AlFeNiTi (F-43m, #216) by EAM (force field) -> cell volume V 222.3 Å³, number of atoms in the cell 16, volume per atom 13.89 Å³
CrCuTe2 (Cm, #8) by DFT-r2SCAN (remark: not the ground state) -> cell volume V (Z = 2) 190.6 Å³
AuO13P5 (P21, #4) by r2SCAN+rVV10 -> cell volume V 969.8 Å³, number of formula units Z 4
HgMgS4Sn2 (I-42m, #121) by DFT-r2SCAN -> cell volume V (16 atoms) 346.1 Å³
Sc12Ir2TeSe3 (P-6) by BEEF-vdW -> cell volume V 375.6 Å³, number of formula units Z 1, volume per atom 20.87 Å³
Bi5Se8 (F-43m) by DFT-r2SCAN -> cell volume V 1759 Å³, number of formula units Z 4, volume per atom 33.83 Å³
Co2In9Sm3 (C2/m, #12) by DFT-PBE -> cell volume V (28 atoms) 653.0 Å³
AlAs4B3 (P-43m, #215) by GFN1-xTB (tight binding) -> cell volume V 121.2 Å³, number of atoms in the cell 8
AuCu5Pt2 (I4/mmm, #139) by SOGGA -> cell volume V (16 atoms) 207.1 Å³, volume per atom 12.95 Å³
Cd6SeTe5 (P31m, #157) by DFT-HSE06 -> cell volume V (Z = 1) 410.8 Å³
epsilon-H2Zr (I4/mmm, #139) by DFT-r2SCAN -> cell volume V 54.96 Å³, number of atoms in the cell 6
Co4Ge3Mg3 (I4/mmm, #139) by DFT-r2SCAN -> cell volume V (Z = 8) 1184 Å³